DFT (PBEsol) predicts that orthorhombic PdAs (palladium arsenide) (space group Cmc21, #36) has a volume of the conventional unit cell of 406.8 Å³, a number of atoms in the cell of 24 and a volume per atom of 16.95 Å³.